{"formula": "Li2BaGeS4", "sg": "I-42m", "xc": "r2SCAN+rVV10", "net moment per formula unit [μB]": 0.00}